K2LuIrO6 in Fm-3m was studied in r²SCAN, where its unit cell volume equals 540.4 Å³ and its number of formula units Z equals 4.

L10 VRh was studied in PBEsol, where its unit cell volume (Z = 1) equals 26.36 Å³.

C15 ZrMo2 in Fd-3m was studied in r²SCAN, where its unit cell volume equals 438.5 Å³ and its number of atoms in the cell equals 24.

Ce3Ga3Ge2O10S3 in P-62c was studied in rev-vdW-DF2, where its unit cell volume (42 atoms) equals 656.9 Å³.